Calculated properties

HfSn₂Te₆ (P3̄m1) by r2SCAN+SOC => density of states within about 0.2 eV of the Fermi energy 0.240 states/eV per atom
Pd₂CuSn (P4/mmm) by r²SCAN => density of states within about 0.2 eV of the Fermi energy 0.382 states/eV per atom, average electron speed at the Fermi level 7.124 10⁵ m/s, Drude plasma energy ħω_p averaged over directions 6.477 eV, basal-plane Drude plasma energy ħω_p 5.649 eV, intraband plasma frequency ωp (E ∥ c) 7.875 eV, direction-averaged ρλ 10.30 10⁻¹⁶ Ω m²
Y6C2N (C2/m), +3% biaxial strain in the (010) plane by r²SCAN => density of states within about 0.2 eV of the Fermi energy 0.732 states/eV per atom, strain energy 19.11 meV atom⁻¹, mean biaxial stress (tension positive) 4.322 GPa
(001)-oriented Co₄Ni surface (Immm), 6.1 Å film by GGA-PBEsol => density of states within about 0.2 eV of the Fermi energy 1.129 states/eV per atom, near-EF spin polarization -73.11 %, largest atomic spin magnetic moment 1.791 μ_B
fluorite-type FeSi₂ by r2SCAN+rVV10 => density of states within about 0.2 eV of the Fermi energy 0.840 states/eV per atom, average electron speed at the Fermi level 4.283 10⁵ m/s
L12 FePd₃, +1.5% biaxial strain in the (110) plane by WC => density of states within about 0.2 eV of the Fermi energy 0.899 states/eV per atom, average electron speed at the Fermi level 2.946 10⁵ m/s, near-EF spin polarization -48.09 %, largest atomic spin magnetic moment 3.329 μ_B [experimental value: unstrained FePd3 (Cu3Au (L1_2) type, ordered, Pm-3m): ordered moment 3 μB (for Fe, extrapolated to 0 K, neutron diffraction and magnetization)]
CaPdAg₄ (F4̄3m) by DFT-LDA => density of states within about 0.2 eV of the Fermi energy 0.244 states/eV per atom
Pt2Ge3 (P63/mmc) by GGA-PBEsol => density of states within about 0.2 eV of the Fermi energy 0.365 states/eV per atom
FePdS₂ (P6̄m2), -3% uniaxial strain along [0001] by DFT-LDA => density of states within about 0.2 eV of the Fermi energy 0.789 states/eV per atom, average electron speed at the Fermi level 3.074 10⁵ m/s, largest atomic spin magnetic moment 0.000 μ_B, strain energy 18.98 meV atom⁻¹, σ_uniaxial (tensile > 0) -14.76 GPa
TaNbCo₃Al₃ (P4mm), -1% biaxial strain in the (001) plane by GGA-PBEsol => density of states within about 0.2 eV of the Fermi energy 1.040 states/eV per atom, strain energy 2.100 meV atom⁻¹, mean biaxial stress (tension positive) -0.322 GPa
MoPdNi2Ge2 (P4mm), -1% uniaxial strain along [001] by GGA-PBEsol => density of states within about 0.2 eV of the Fermi energy 0.834 states/eV per atom, strain energy 0.763 meV atom⁻¹, σ_uniaxial (tensile > 0) -1.824 GPa
TaNbMo₂ (Cmm2) by r2SCAN+SOC => density of states within about 0.2 eV of the Fermi energy 0.681 states/eV per atom, average electron speed at the Fermi level 5.841 10⁵ m/s